We ran HSE06 with spin-orbit coupling where it matters, averaged at 300 K, over all directions on tetragonal MgCuAgSiTe4 in I-4 (carriers: holes) and found that its average hole effective mass (HSE06) is 0.48 m₀.